Simulation summary

TiSiC2 [P-4m2]; DFT (LDA) (remark: without LO-TO splitting); top zone-centre optical mode: 775 cm-1
AgHgPS<sub>4</sub> [Pc, No. 7]; DFT-r2SCAN; refractive index n<sub>b</sub> (E ∥ b): 2.520; index of refraction (polarization at polar angle 14° from z, azimuth 0° from x): 2.585; index of refraction (polarization at polar angle 76° from z, azimuth 180° from x): 2.602
BaGdO<sub>2</sub> [R-3m, No. 166]; DFT-r2SCAN; percent change in lattice parameter a per 1% change in volume: 0.30; linear strain along c (%) per 1% increase in volume: 0.40
In<sub>2</sub>Se<sub>2</sub>S [C2/m, No. 12], p-type carriers; HSE06 + spin-orbit coupling; 600 K Seebeck coefficient when doped to 1e+18 carriers per cubic centimeter: 719 uV/K; 600 K Seebeck coefficient when doped to 1e+19 carriers per cubic centimeter: 521 uV/K; 600 K Seebeck coefficient when doped to 1e+20 carriers per cubic centimeter: 322 uV/K; 600 K Seebeck coefficient when doped to 1e+21 carriers per cubic centimeter: 128 uV/K
Ta<sub>2</sub>Nb<sub>2</sub>S<sub>7</sub>Se [P3m1, No. 156]; r²SCAN+rVV10; lowest zone-centre optic mode frequency (negative when imaginary): 19.25 cm-1
Fr2NaNiF6 [I4/mmm]; DFT-HSE06; largest magnitude of the magnetisation integrated over one Ni-centred atomic sphere: 0.86 Bohr magnetons
BaCu<sub>2</sub>O<sub>4</sub> [I4<sub>1</sub>/a, No. 88]; DFT-r2SCAN; mean Ba on-site force constant: 109 N/m; mean Cu on-site force constant: 380 N/m; mean O on-site force constant: 204 N/m
cubic LiBr (110) covered by trigonal Cs<sub>2</sub>PtC<sub>2</sub> (10-10), lattice match 2; r²SCAN+rVV10 with HSE06 band edges; VBM of Cs<sub>2</sub>PtC<sub>2</sub> relative to LiBr: 5.39 eV; CBM of Cs<sub>2</sub>PtC<sub>2</sub> relative to LiBr: 0.767 eV
La<sub>3</sub>Ni<sub>2</sub>B<sub>2</sub>N<sub>3</sub> [I4/mmm, No. 139]; DFT-r2SCAN; average La vibrational frequency ω<sub>av</sub>: 128 cm-1; average Ni vibrational frequency ω<sub>av</sub>: 191 cm-1; average B vibrational frequency ω<sub>av</sub>: 534 cm-1; average N vibrational frequency ω<sub>av</sub>: 388 cm-1
ScRu<sub>6</sub>Al<sub>5</sub> [Immm, No. 71]; DFT-r2SCAN; Drude plasma energy ħΩ_p: 5.01 eV; rms Fermi velocity ⟨v_F²⟩^(1/2): 3.84 ×10⁵ m/s; ρλ: 8.29 ×10⁻¹⁶ Ω m²; lowest plasma frequency ω<sub>p</sub>: 4.56 eV; largest intraband plasma frequency: 5.43 eV; ρλ product along the best axis: 7.34 ×10⁻¹⁶ Ω m²
B11 AgTi [P4/nmm]; DFT-PBEsol; intrinsic resistivity at 300 K: 11.7 μΩ-cm
BaSeO4 [P21/c]; DFT-r2SCAN; E<sub>hull</sub>: 6 meV per atom; cohesive energy: 4.52 eV per atom; density ρ: 4.68 g/cm³
PoS<sub>2</sub> [P-3m1, No. 164]; HSE06+D3; calculated direct band gap: 1.11 eV; density ρ: 6.18 g/cm³
InTeS<sub>2</sub> (11-20) [R-3m, No. 166], 5.7 Å film; DFT (LDA) (remark: doubtful: the k-mesh, or the interpolation on it, may be too coarse); density of states within about 0.2 eV of the Fermi energy: 0.293 states/eV per atom
Ba<sub>10</sub>Sb<sub>4</sub>O<sub>3</sub> [I4/mmm, No. 139]; r²SCAN+rVV10; calculated energy band gap: 0.00 eV
ZnO (zinc(II) oxide) [Pbca, No. 61]; DFT-r2SCAN; shear modulus μ: 34.9 GPa; E: 96.4 GPa; Poisson ratio: 0.38; density ρ: 5.47 g/cm³; incompressibility K: 131 GPa; universal elastic anisotropy index: 0.25; vs measured: ZnO (P63mc): shear modulus = 45.6 GPa (polycrystal, 298 K), Young's modulus = 127 GPa (ceramic, 298 K, extrapolated to zero porosity), bulk modulus = 144.7 GPa (optical interferometry); ZnO (hexagonal (6mm), P63mc): density = 5.68 g/cm³ (single crystal); ZnO (wurtzite, P63mc): Poisson's ratio = 0.353 (single crystal, 298 K, Hill average from single-crystal constants, ultrasonic pulse)